{"formula": "silicon(IV) sulfide", "sg": "Pnnm, no. 58", "xc": "MACE-MPA-0 (machine-learned potential)", "remark": "doubtful: it relaxed to a cell whose proportions differ from the given one's by over 8%", "volume of the unit cell (Z = 2) [Å³]": 112.3}
{"formula": "Th2O2SeS", "sg": "P4mm", "xc": "SevenNet-0 (machine-learned potential)", "volume of the unit cell (6 atoms) [Å³]": 112.4}
{"formula": "TlKH2Br4", "sg": "I422, no. 97", "xc": "hybrid DFT (HSE06)", "volume of the unit cell (Z = 2) [Å³]": 466.3}
{"formula": "Co2Ba5O10", "sg": "I422, no. 97", "xc": "r²SCAN+U", "volume of the unit cell [Å³]": 637.5, "number of atoms in the cell": 34, "volume per atom [Å³]": 18.75}
{"formula": "ordered Ga0.4Al0.6P0.4Sb0.6", "sg": "R3m, no. 160", "xc": "hybrid DFT (HSE06)", "volume of the unit cell (hexagonal axes, 30 atoms) [Å³]": 763.3, "volume per atom [Å³]": 25.44}
{"formula": "NiCu", "sg": "P-6m2, no. 187", "xc": "DFT (PBEsol)", "volume of the unit cell [Å³]": 21.59, "number of atoms in the cell": 2}
{"formula": "Ba3SiS4O", "sg": "R3m", "xc": "SevenNet-0+D3(BJ) (machine-learned potential)", "volume of the unit cell (hexagonal axes, 27 atoms) [Å³]": 747.0}
{"formula": "GaPOTeSe2", "sg": "P1, no. 1", "xc": "DFT (r2SCAN)", "volume of the unit cell (Z = 1) [Å³]": 156.7, "volume per atom [Å³]": 26.11}
{"formula": "Ca2Ni2Ga", "sg": "C2/m", "xc": "PET-OMat-S (machine-learned potential)", "volume of the unit cell [Å³]": 194.8, "number of formula units Z": 2, "volume per atom [Å³]": 19.48}
{"formula": "Cd3SeS2", "sg": "Fdd2", "xc": "r²SCAN+rVV10", "volume of the unit cell [Å³]": 2506, "number of formula units Z": 16}
{"formula": "MnHgTe2", "sg": "Cm, no. 8", "xc": "DFT (r2SCAN)", "volume of the unit cell (Z = 2) [Å³]": 267.3}
{"formula": "SnGaIrCa", "sg": "C2/m, no. 12", "xc": "DFT (r2SCAN)", "volume of the unit cell [Å³]": 333.6, "number of formula units Z": 4, "volume per atom [Å³]": 20.85}
{"formula": "PdZrHfMg", "sg": "P4mm, no. 99", "xc": "PET-MAD-S 1.6 (machine-learned potential)", "volume of the unit cell [Å³]": 80.28, "number of atoms in the cell": 4}
{"formula": "B2 GaRu", "sg": "Pm-3m, no. 221", "xc": "DFT (r2SCAN)", "volume of the unit cell [Å³]": 26.95, "number of formula units Z": 1, "volume per atom [Å³]": 13.48}
{"formula": "NbCo4Al3", "sg": "I4/mmm", "xc": "DFT (PBEsol)", "volume of the unit cell (16 atoms) [Å³]": 192.8}
{"formula": "oxygen difluoride", "sg": "Aea2, no. 41", "xc": "HSEsol", "volume of the unit cell (Z = 4) [Å³]": 243.5}
{"formula": "W3ZrSi8", "sg": "Cm, no. 8", "xc": "SevenNet-l3i5 (machine-learned potential)", "remark": "doubtful: it relaxed to a cell whose proportions differ from the given one's by over 8%", "volume of the unit cell [Å³]": 353.4, "number of formula units Z": 2, "volume per atom [Å³]": 14.73}
{"formula": "zinc-blende magnesium selenide", "sg": "F-43m, no. 216", "xc": "DFT (r2SCAN)", "volume of the unit cell (8 atoms) [Å³]": 209.4, "volume per atom [Å³]": 26.18}
{"formula": "V5P4Br4", "sg": "Cm, no. 8", "xc": "DFT-LDA", "volume of the unit cell [Å³]": 445.0, "number of atoms in the cell": 26}
{"formula": "Mg3Li2S4", "sg": "R-3m, no. 166", "xc": "DFT (r2SCAN)", "volume of the unit cell (hexagonal axes, 27 atoms) [Å³]": 450.9, "volume per atom [Å³]": 16.70}
{"formula": "tantalum mononitride", "sg": "P6_3/mmc, no. 194", "xc": "MACE-MPA-0 (machine-learned potential)", "volume of the unit cell [Å³]": 43.43, "number of formula units Z": 2, "volume per atom [Å³]": 10.86}
{"formula": "ZnRh4Sr2As3", "sg": "P-4m2, no. 115", "xc": "DFT (r2SCAN)", "volume of the unit cell (Z = 1) [Å³]": 184.6}
{"formula": "galena (lead sulphide)", "sg": "Fm-3m, no. 225", "xc": "r²SCAN+D3", "volume of the unit cell (8 atoms) [Å³]": 209.6}
{"formula": "VNbTiN3", "sg": "Cm, no. 8", "xc": "DFT (PBEsol)", "volume of the unit cell [Å³]": 114.4, "number of formula units Z": 2}